First-principles data

Calculations on tetragonal PbTiO<sub>3</sub> (P4mm) with SevenNet-0 (machine-learned potential) (remark: doubtful: it relaxed to a cell whose proportions differ from the given one's by over 8%) yield a unit-cell volume (5 atoms) of 71.31 Å³ and a volume per atom of 14.26 Å³.
With r²SCAN, we obtain for Sc2BC2 (I4/mmm) a unit-cell volume (10 atoms) of 118.4 Å³.
Calculations on hexagonal Sc<sub>3</sub>AlC (P6<sub>3</sub>/mmc) with r²SCAN yield a unit-cell volume (Z = 2) of 187.0 Å³.
Calculations on orthorhombic BaI<sub>2</sub> with revPBE yield a unit-cell volume (12 atoms) of 574.6 Å³.
With r²SCAN, we obtain for cubic Mg<sub>2</sub>IrH<sub>7</sub> (Fm-3m) a unit-cell volume (Z = 4) of 294.0 Å³.
Calculations on trigonal Bi<sub>5</sub>SbS<sub>4</sub>Te<sub>5</sub> (P3m1) with rev-vdW-DF2 yield a unit-cell volume of 454.3 Å³, a number of atoms in the cell of 15 and a volume per atom of 30.29 Å³.
With r2SCAN+rVV10, we obtain for monoclinic MgBe<sub>2</sub>Te<sub>3</sub> (Cc) a unit-cell volume of 617.3 Å³ and a number of formula units Z of 4.
With r²SCAN, we obtain for cubic BP a unit-cell volume of 93.51 Å³ and a number of formula units Z of 4.
With r2SCAN+D4, we obtain for wurtzite AlSb (P6<sub>3</sub>mc) a unit-cell volume of 116.6 Å³ and a number of atoms in the cell of 4.
Calculations on cubic Mg<sub>3</sub>CuO<sub>4</sub> (Pm-3m) with r²SCAN yield a unit-cell volume of 73.68 Å³, a number of formula units Z of 1 and a volume per atom of 9.211 Å³.
Calculations on monoclinic Ta<sub>5</sub>Co (P2/m) with GGA-PBEsol (remark: doubtful: it relaxed to a cell whose proportions differ from the given one's by over 8%) yield a unit-cell volume (Z = 1) of 98.41 Å³.
With optB86b-vdW, we obtain for TiCuSiAs (P4/nmm) a unit-cell volume of 116.2 Å³ and a number of atoms in the cell of 8.
Calculations on triclinic C<sub>4</sub>Cl<sub>4</sub>S<sub>3</sub> (P-1) with rVV10 yield a unit-cell volume (22 atoms) of 446.8 Å³.
With r²SCAN, we obtain for α-quartz-type GaAsO4 (P3121) a unit-cell volume (18 atoms) of 247.7 Å³ and a volume per atom of 13.76 Å³.
With r²SCAN, we obtain for tetragonal LaNiAsO (P4/nmm) a unit-cell volume of 139.5 Å³ and a number of formula units Z of 2.
Calculations on tetragonal CaRhGe<sub>3</sub> (I4mm) with BEEF-vdW yield a unit-cell volume of 202.1 Å³, a number of atoms in the cell of 10 and a volume per atom of 20.21 Å³.
Calculations on hexagonal La<sub>2</sub>RhPtP<sub>2</sub> (P-6m2) with GGA-PBEsol yield a unit-cell volume of 121.6 Å³ and a number of formula units Z of 1.
With r²SCAN, we obtain for cubic Mg<sub>3</sub>Rh<sub>2</sub>H<sub>12</sub> (Pn-3) a unit-cell volume (Z = 2) of 281.9 Å³.
Calculations on hexagonal CsCoCl<sub>3</sub> (P6<sub>3</sub>/mmc) with GGA-PBE yield a unit-cell volume (Z = 2) of 282.0 Å³ and a volume per atom of 28.20 Å³.
With MEAM (force field), we obtain for rhombohedral Co<sub>7</sub>Pt<sub>6</sub> (R-3m) a unit-cell volume (hexagonal axes, Z = 3) of 488.0 Å³.
Calculations on rhombohedral Sn<sub>2</sub>Se<sub>3</sub> (R-3m) with rVV10 yield a unit-cell volume (hexagonal axes, Z = 3) of 407.1 Å³ and a volume per atom of 27.14 Å³.
With r2SCAN+D3(BJ), we obtain for tetragonal CaIn<sub>2</sub>O<sub>4</sub> (I4/mmm) a unit-cell volume (14 atoms) of 181.4 Å³ and a volume per atom of 12.95 Å³.
With GGA-PBE, we obtain for orthorhombic Tl<sub>2</sub>SrO<sub>2</sub>F<sub>4</sub> (Ccce) a unit-cell volume (36 atoms) of 556.2 Å³.
With MACE-MPA-0 (machine-learned potential), we obtain for orthorhombic SrCaPb<sub>2</sub>Se<sub>4</sub> (Imma) a unit-cell volume of 953.7 Å³, a number of formula units Z of 4 and a volume per atom of 29.80 Å³.